Simulation summary

r²SCAN+rVV10 run on Cs2Hg2SnI4 [I4/mmm] finished: interband threshold energy E_ib = 0.61 eV, solar absorptance of an opaque sample = 70 %, visible light transmittance of a 10 nm film = 70 %, width of the hyperbolic frequency range = 0.46 eV, mean imaginary part of the interband dielectric function from 800 to 2500 nm = 7.9